Calculated properties

Within r2SCAN, Ir₅Na₂Si₅Th₂ [P4/nmm] is found to have a unit-cell volume (Z = 2) of 536.5 Å³.
Within r²SCAN+U, SrMoO3 [P4/mmm] is found to have a cell volume (5 atoms) of 64.45 Å³.